{"compound": "Sc2Cd3Si", "space_group": "Pmc21, #26", "method": "r²SCAN", "ΔHf [eV atom⁻¹]": -0.29}
{"compound": "SrY2F8", "space_group": "C2/m, #12", "system": "[001] axis strained uniaxially by -1.5%", "method": "r²SCAN", "elastic strain energy [meV/atom]": 1.337, "uniaxial stress (tension positive) [GPa]": -2.183}
{"compound": "Ba3Bi2Se6", "space_group": "C2/m, #12", "method": "r2SCAN+rVV10", "second-order elastic constant C11 [GPa]": 63.4, "second-order elastic constant C12 [GPa]": 34.1, "second-order elastic constant C13 [GPa]": 35.5, "second-order elastic constant C22 [GPa]": 74.1, "second-order elastic constant C23 [GPa]": 25.2, "second-order elastic constant C33 [GPa]": 57.5}
{"compound": "W2Ni", "space_group": "I4/mcm", "method": "r²SCAN", "min. optical phonon freq. at Γ (imag. as negative) [cm^-1]": 89.91}
{"compound": "La4CoCu2", "space_group": "C2/m, #12", "method": "r²SCAN", "remark": "metallic, and in good metals electrons carry most of the heat", "bulk-to-shear modulus ratio": 4.03, "longitudinal wave velocity [km s⁻¹]": 2.86, "transverse acoustic velocity [km s⁻¹]": 1.24, "mean sound speed [km s⁻¹]": 1.40, "θD [K]": 138, "amorphous limit of the lattice thermal conductivity [W m⁻¹ K⁻¹]": 0.33}
{"compound": "Sr3Au2Zn4", "space_group": "C2/m, #12", "method": "r²SCAN", "g(EF) [per eV per atom]": 0.60}
{"compound": "Ba8NiRh2", "space_group": "C2/m, #12", "method": "r2SCAN+rVV10", "distance to the convex hull [meV/atom]": 78, "E_coh [eV atom⁻¹]": 3.20, "volumetric mass density [g/cm^3]": 4.55}
{"compound": "C9H15NO3", "space_group": "P21, #4", "method": "r2SCAN + spin-orbit coupling", "valence-band spin splitting Δv [meV]": 0.00, "CB spin splitting [meV]": 0.00}
{"compound": "Sc5HfC4", "space_group": "C2/m, #12", "system": "(100) slab", "method": "BEEF-vdW, on RPBE's structures", "adsorption energy ΔE_O calculated with the BEEF-vdW functional [eV]": -3.91}
{"compound": "Sc2SnO", "space_group": "R-3m", "method": "r²SCAN", "ΔHf [eV atom⁻¹]": -1.82}
{"compound": "BaLaRuIn2", "space_group": "P4/mmm, #123", "system": "Ru-99 Mossbauer data", "method": "r²SCAN", "ruthenium isomer shift referenced to metallic ruthenium [mm/s]": -0.41, "e²qQ for Ru [mm/s]": 0.93, "electric field gradient Vzz at Ru [×10²¹ V/m²]": 12.0, "electric field gradient asymmetry η at the ruthenium nucleus": 0.00}
{"compound": "Ta8Mn", "space_group": "I4/mmm, #139", "method": "r²SCAN", "net spin moment [μ_B/atom]": 0.20}
{"compound": "InSb(110) with a La3TaO7(001) overlayer", "method": "r2SCAN+rVV10 with HSE06 band edges", "VBM of La3TaO7 relative to InSb [eV]": -2.86, "CBM of La3TaO7 relative to InSb [eV]": 1.97}
{"compound": "ScLiHfSe4", "space_group": "Imma", "method": "r²SCAN", "cell volume per atom [Å³ per atom]": 24.2}
{"compound": "SnC", "space_group": "P42/mnm, #136", "method": "r²SCAN", "min. optical phonon freq. at Γ (imag. as negative) [cm^-1]": 49.78}
{"compound": "V2WRh9", "space_group": "P4/mmm, #123", "method": "r²SCAN", "reflectivity for light of wavelength 450 nm [%]": 74, "reflectivity for light of wavelength 550 nm [%]": 75, "reflectivity for light of wavelength 633 nm [%]": 70, "reflectivity for light of wavelength 650 nm [%]": 70}